DFT results

PBEsol predicts that As1 B3 Sb2 in Cm has a unit cell volume (12 atoms) of 198.1 Å³ and a volume per atom of 16.51 Å³. PBEsol gives Hf2ZnO in Cmcm a unit cell volume (Z = 4) of 233.8 Å³. r2SCAN gives the Lu-Ni-Ga compound Lu3NiGa5 in P-62m a unit cell volume (Z = 1) of 162.2 Å³. SevenNet-0 (machine-learned potential) gives In5PSb4 in I-4 a unit cell volume of 687.3 Å³ and a number of atoms in the cell of 20.